compound	space group	theory	net magnetization [μ_B/atom]
orthorhombic K2PtO2	Immm, #71	r²SCAN	0.00